At the r²SCAN+rVV10 with HSE06 band edges level, a N atom occupying a Se lattice site in Cd4S3Se (space group R3m) (remark: further charges may be stable) shows a transition level above valence band (0/-1) of 0.53 eV and a transition level below conduction band (0/-1) of 1.18 eV.

According to HSE06, a Sr atom occupying a Hf lattice site in hafnium oxide (space group Pca21) (remark: the host may rearrange around Sr_Hf(+1)) has a transition level above valence band (+1/0) of 0.71 eV and a transition level below conduction band (+1/0) of 5.37 eV.